Crystal, Space group, Functional, Remark, Magnetic moment [μB per formula unit]
hexagonal Ti2Hf3Sc, "P-62m, hexagonal", r²SCAN, -, 0.00
ScPt2Ni, Cmmm, r²SCAN, another spin order may be lower, 0.63
orthorhombic MgAgSeI, "Pca21, orthorhombic", r²SCAN+rVV10, -, 0.00
NbCoGe, F-43m, PBE0, -, 0.00
LiMnTiO4, C2/m, r²SCAN+U, -, 0.00
monoclinic Fe3LiK2Se4, "Cm, monoclinic", r²SCAN, -, 0.00
cubic MnCu7La8O24, "Pm-3m, cubic", r²SCAN+U, -, 2.0
cubic CoRuBa2O6, "Fm-3m, cubic", TM, another spin order may be lower, 6.09